Computed values

InGaZnO4 in P2/m, vacancy of Ga next to interstitial H, an ordered alloy by HSE06 => spin magnetic moment in the -2 charge state 0 Bohr magnetons